Bi2Sn3In2 (Pnnm), 119Sn Mössbauer spectrum
functional: r2SCAN+rVV10
mean isomer shift against CaSnO3 or SnO2: 2.61 mm/s

Sn3Au4PdSr2 (P-4m2), 119Sn Mössbauer spectrum
functional: DFT (r2SCAN)
mean isomer shift against CaSnO3 or SnO2: 1.88 mm/s